First-principles data

With r²SCAN, we obtain for Cs8S2TeSe in C2/m a cell volume (24 atoms) of 1202 Å³.
With GGA-PBEsol, we obtain for Ba2Cu2HfS5 in C2/m a volume of the conventional unit cell (20 atoms) of 424.7 Å³.